Crystal, Space group, lab value, Theory, Result
tetragonal FeCo2Pt, I4/mmm, -, DFT (r2SCAN), site moments (Fe) 3.08 μB; site moments (Co) 2.05 μB; site moments (Pt) 0.42 μB
trigonal CsKReF6, P-31c, -, DFT (r2SCAN), site moments (Re) 1.49 μB; site moments (F) 0.07 μB
BiCrO4, Fddd, -, r²SCAN+U, site moments (Cr) 0.83 μB
orthorhombic W2MnB2, Immm, -, DFT (r2SCAN), site moments (Mn) 1.99 μB
orthorhombic TiAu4, Immm, -, DFT (r2SCAN), site moments (Ti) 0.66 μB
rhombohedral Bi2NiMnO6, R3, -, r²SCAN+U, site moments (Ni) 1.65 μB; site moments (Mn) 2.75 μB
orthorhombic TiTaCo, Fmmm, -, DFT (r2SCAN), site moments (Ti) 0.24 μB; site moments (Ta) -0.07 μB; site moments (Co) -0.04 μB
cubic Y12Co6Cu, Im-3, -, DFT (r2SCAN), site moments (Y) -0.09 μB; site moments (Co) 0.91 μB; site moments (Cu) 0.18 μB
tetragonal Ce2VCdAs2O2, P-4m2, -, DFT (r2SCAN), site moments (Ce) 0.84 μB; site moments (V) 2.53 μB; site moments (As) -0.06 μB
monoclinic MnAuI6, C2/m, -, r²SCAN+U+rVV10, site moments (Mn) 4.36 μB
tetragonal Ti3VPd12, P4/mmm, -, DFT (r2SCAN), site moments (V) 1.87 μB
tetragonal CH3EuO7S, P41, -, r²SCAN+rVV10, site moments (Eu) 5.98 μB
Fe4OF7, Cm, -, r²SCAN+U, site moments (O) -0.17 μB
TlSrPuBr6, P-31c, -, r²SCAN+U, site moments (Pu) 4.81 μB
CrTiSe3, P21/m, -, DFT (r2SCAN), site moments (Cr) 3.06 μB; site moments (Ti) 0.69 μB
triclinic ZnCrP2O7, P-1, -, r²SCAN+U, site moments (Cr) 3.10 μB
tetragonal Hf2MnPt, P4/mmm, -, DFT (r2SCAN), site moments (Hf) -0.33 μB; site moments (Mn) 3.13 μB; site moments (Pt) 0.10 μB
C14H28MnN2O12S2, P-1, -, r²SCAN+rVV10, site moments (Mn) 4.24 μB
tetragonal Tl2AgPdCl6, I4/m, -, r²SCAN+rVV10, site moments (Pd) 0.49 μB
cubic Mg2Co6C, Fm-3m, -, DFT (r2SCAN), site moments (Mg) -0.09 μB; site moments (Co) 1.30 μB; site moments (C) -0.07 μB
ScMnPt6, P4/mmm, -, DFT (r2SCAN), site moments (Mn) 4.11 μB
hexagonal CsCeSeS, P-6m2, -, r²SCAN+rVV10, site moments (Ce) 1.00 μB
tetragonal KCl2F8, I422, -, DFT (r2SCAN), site moments (Cl) 0.13 μB; site moments (F) 0.06 μB
CuRe2(NH3)4O8, P-1, -, r²SCAN+U+rVV10, site moments (Cu) 0.67 μB
ZrCuAl, Imma, -, DFT (r2SCAN), site moments (Zr) 0.60 μB; site moments (Cu) 0.06 μB
hexagonal Sc5ZrSn3, P63/mcm, -, DFT (r2SCAN), site moments (Zr) 0.20 μB; site moments (Sn) -0.07 μB
Y2Co3Ga, P63/mmc, -, DFT (r2SCAN), site moments (Y) -0.23 μB; site moments (Co) 1.76 μB
Sr2FeO3S, P4/nmm, -, DFT (r2SCAN), site moments (Fe) 3.25 μB; site moments (S) -0.05 μB
rhombohedral Mg2HfNi9, R-3m, -, DFT (r2SCAN), site moments (Hf) -0.07 μB
trigonal KCaRu2O8, P-3m1, -, DFT (r2SCAN), site moments (Ru) 0.58 μB
monoclinic CsNiAsF6, C2, -, r²SCAN+U, site moments (Ni) 1.73 μB
CoS2, Pa-3, "ordered moment 0.882 μB (pyrite type, single crystal, for Co, 20 K, unpolarised neutron diffraction)", DFT (r2SCAN), site moments (Co) 1.05 μB